Al2SiTe in I-42d was studied in AMSET (on HSE06's bands), where its electron mobility in the photodiode equals 252.4 cm²/(V s) and its hole drift mobility in the photodiode equals 205.0 cm²/(V s).

Within AMSET (on r2SCAN's bands), ordered CdSe0.25S0.75 in No. 215 (wavelength: 405, thickness: 500, diameter: 20, bias: 1.2, gap: HSE06, bands: semilocal) is found to have an electron mobility in the photodiode of 332.9 cm²/(V s) and a hole drift mobility in the photodiode of 20.6 cm²/(V s).